Simulation summary

At the r²SCAN+rVV10 level, triclinic CuSb₆O₁₆S₂ [P1̄, No. 2] shows an average phonon frequency of the Cu atoms of 202 cm^-1, an average phonon frequency of the Sb atoms of 159 cm^-1, an average phonon frequency of the O atoms of 455 cm^-1 and an average phonon frequency of the S atoms of 656 cm^-1.
According to DFT (r2SCAN), monoclinic RuGaO₄ [P2₁/c, No. 14] has an average phonon frequency of the Ga atoms of 212 cm^-1, an average phonon frequency of the Ru atoms of 265 cm^-1 and an average phonon frequency of the O atoms of 470 cm^-1.
According to DFT (r2SCAN), pseudowollastonite-type SrGeO₃ has an average phonon frequency of the Sr atoms of 132 cm^-1, an average phonon frequency of the Ge atoms of 296 cm^-1 and an average phonon frequency of the O atoms of 433 cm^-1.
According to DFT (r2SCAN), matlockite-type CaClF has an average phonon frequency of the Ca atoms of 193 cm^-1, an average phonon frequency of the Cl atoms of 164 cm^-1 and an average phonon frequency of the F atoms of 279 cm^-1.
According to DFT (r2SCAN), orthorhombic NiSiTe [Pca2₁, No. 29] has a mean vibrational frequency of 203 cm^-1, a Debye characteristic temperature from the first moment of the phonon spectrum of 390 K, a max. phononic bandgap width of 32 cm^-1, a vibrational zero-point energy of 37.8 meV/atom and a c_V(298 K) of 0.319 kJ/(kg K).
According to DFT (r2SCAN), orthorhombic Ta₃LuO₉ [Pnma, No. 62] has an average phonon frequency of the Lu atoms of 118 cm^-1, an average phonon frequency of the Ta atoms of 186 cm^-1 and an average phonon frequency of the O atoms of 471 cm^-1.
According to r²SCAN+rVV10, rhombohedral InYSe₂ [R3̄m, No. 166] has an average phonon frequency of the Y atoms of 141 cm^-1, an average phonon frequency of the In atoms of 51 cm^-1 and an average phonon frequency of the Se atoms of 124 cm^-1.
According to DFT (r2SCAN), BaSi6ON8 [Imm2] has an average phonon frequency of the Ba atoms of 74 cm^-1, an average phonon frequency of the Si atoms of 547 cm^-1, an average phonon frequency of the O atoms of 539 cm^-1 and an average phonon frequency of the N atoms of 653 cm^-1.
According to r²SCAN+U, rhombohedral SrMn₂P₂O₈ [R3̄, No. 148] has an average phonon frequency of the Sr atoms of 93 cm^-1, an average phonon frequency of the Mn atoms of 190 cm^-1, an average phonon frequency of the P atoms of 637 cm^-1 and an average phonon frequency of the O atoms of 493 cm^-1.
At the r²SCAN+U level, monoclinic Ga₂Mn₃O₈ [C2/m, No. 12] shows an average phonon frequency of the Mn atoms of 304 cm^-1, an average phonon frequency of the Ga atoms of 232 cm^-1 and an average phonon frequency of the O atoms of 477 cm^-1.
At the DFT (r2SCAN) level, rhombohedral CaPdC₂O₆ [R3̄, No. 148] shows an average phonon frequency of the Ca atoms of 216 cm^-1, an average phonon frequency of the Pd atoms of 153 cm^-1, an average phonon frequency of the C atoms of 996 cm^-1 and an average phonon frequency of the O atoms of 511 cm^-1.
According to DFT (r2SCAN), tetragonal Si₂BAs [I4̄2d, No. 122] has a mean vibrational frequency of 384 cm^-1, a Debye characteristic temperature from the first moment of the phonon spectrum of 737 K, a max. phononic bandgap width of 152 cm^-1, a vibrational zero-point energy of 71.4 meV/atom and a c_V(298 K) of 0.521 kJ/(kg K).
At the DFT (r2SCAN) level, cubic AuMn₃N [Pm3̄m, No. 221] shows an average phonon frequency of the Mn atoms of 216 cm^-1, an average phonon frequency of the Au atoms of 93 cm^-1 and an average phonon frequency of the N atoms of 527 cm^-1.
According to DFT (r2SCAN), quadruple perovskite Ru₄Cu₃CaO₁₂ has an average phonon frequency of the Ca atoms of 162 cm^-1, an average phonon frequency of the Cu atoms of 235 cm^-1, an average phonon frequency of the Ru atoms of 241 cm^-1 and an average phonon frequency of the O atoms of 435 cm^-1.
According to r²SCAN+rVV10, orthorhombic YbBr₂ [Pbca, No. 61] has an average phonon frequency of the Yb atoms of 76 cm^-1 and an average phonon frequency of the Br atoms of 106 cm^-1.
According to r²SCAN+rVV10, hexagonal SnNaN [P6₃mc, No. 186] has an average phonon frequency of the Na atoms of 185 cm^-1, an average phonon frequency of the Sn atoms of 147 cm^-1 and an average phonon frequency of the N atoms of 445 cm^-1.
According to DFT (r2SCAN), triclinic Zr₃Gd₄O₁₂ [P1̄, No. 2] has an average phonon frequency of the Gd atoms of 142 cm^-1, an average phonon frequency of the Zr atoms of 219 cm^-1 and an average phonon frequency of the O atoms of 412 cm^-1.
At the DFT (r2SCAN) level, tetragonal TcSr₂O₄ [I4/mmm, No. 139] shows an average phonon frequency of the Sr atoms of 134 cm^-1, an average phonon frequency of the Tc atoms of 264 cm^-1 and an average phonon frequency of the O atoms of 389 cm^-1.
At the DFT (r2SCAN) level, hexagonal Fe₃Zr₂Ge [P6₃/mmc, No. 194] shows an average phonon frequency of the Zr atoms of 162 cm^-1, an average phonon frequency of the Fe atoms of 214 cm^-1 and an average phonon frequency of the Ge atoms of 184 cm^-1.
At the DFT (r2SCAN) level, orthorhombic SnRhCuS₄ [Imma, No. 74] shows an average phonon frequency of the Cu atoms of 115 cm^-1, an average phonon frequency of the Rh atoms of 197 cm^-1, an average phonon frequency of the Sn atoms of 146 cm^-1 and an average phonon frequency of the S atoms of 286 cm^-1.
According to DFT (r2SCAN), Nb2Ir2GaSb [I-42d] has an average phonon frequency of the Nb atoms of 203 cm^-1, an average phonon frequency of the Ir atoms of 142 cm^-1, an average phonon frequency of the Ga atoms of 174 cm^-1 and an average phonon frequency of the Sb atoms of 169 cm^-1.
According to DFT (r2SCAN), monoclinic V₅KSe₈ [Cm, No. 8] has a mean vibrational frequency of 163 cm^-1, a Debye characteristic temperature from the first moment of the phonon spectrum of 312 K, a max. phononic bandgap width of 0 cm^-1, a vibrational zero-point energy of 30.3 meV/atom and a c_V(298 K) of 0.356 kJ/(kg K).
At the DFT (r2SCAN) level, tetragonal InCo₂Nb₂Sb [I4̄2d, No. 122] shows an average phonon frequency of the Nb atoms of 186 cm^-1, an average phonon frequency of the Co atoms of 233 cm^-1, an average phonon frequency of the In atoms of 156 cm^-1 and an average phonon frequency of the Sb atoms of 166 cm^-1.
According to r²SCAN+U, Ca3Ge3Mo2O12 [Ia-3d] has an average phonon frequency of the Ca atoms of 212 cm^-1, an average phonon frequency of the Ge atoms of 300 cm^-1, an average phonon frequency of the Mo atoms of 233 cm^-1 and an average phonon frequency of the O atoms of 459 cm^-1.
According to r²SCAN+U, monoclinic NbFeO₃F [P2₁/m, No. 11] has an average phonon frequency of the Fe atoms of 180 cm^-1, an average phonon frequency of the Nb atoms of 271 cm^-1, an average phonon frequency of the O atoms of 436 cm^-1 and an average phonon frequency of the F atoms of 271 cm^-1.
At the r²SCAN+rVV10 level, Ag3NbTe2S2 [Cmm2] shows an average phonon frequency of the Ag atoms of 91 cm^-1, an average phonon frequency of the Nb atoms of 207 cm^-1, an average phonon frequency of the Te atoms of 114 cm^-1 and an average phonon frequency of the S atoms of 262 cm^-1.
According to DFT (r2SCAN), orthorhombic Gd₂GeB₂O₈ [Pbcn, No. 60] has an average phonon frequency of the Gd atoms of 134 cm^-1, an average phonon frequency of the Ge atoms of 309 cm^-1, an average phonon frequency of the B atoms of 827 cm^-1 and an average phonon frequency of the O atoms of 515 cm^-1.
According to DFT (r2SCAN), tetragonal GaCoGe [P4/nmm, No. 129] has an average phonon frequency of the Co atoms of 193 cm^-1, an average phonon frequency of the Ga atoms of 166 cm^-1 and an average phonon frequency of the Ge atoms of 179 cm^-1.
At the r²SCAN+U level, NiFeO3 [R3] shows an average phonon frequency of the Ni atoms of 225 cm^-1, an average phonon frequency of the Fe atoms of 290 cm^-1 and an average phonon frequency of the O atoms of 438 cm^-1.
According to r²SCAN+rVV10, Bi3InSe6 [R3m] has an average phonon frequency of the Bi atoms of 76 cm^-1, an average phonon frequency of the In atoms of 101 cm^-1 and an average phonon frequency of the Se atoms of 125 cm^-1.
At the DFT (r2SCAN) level, orthorhombic MgCa₃O₄ [Cmmm, No. 65] shows an average phonon frequency of the Ca atoms of 256 cm^-1, an average phonon frequency of the Mg atoms of 239 cm^-1 and an average phonon frequency of the O atoms of 360 cm^-1.
According to r²SCAN+rVV10, tetragonal BaSe₃ [P4̄2₁m, No. 113] has an average phonon frequency of the Ba atoms of 79 cm^-1 and an average phonon frequency of the Se atoms of 130 cm^-1.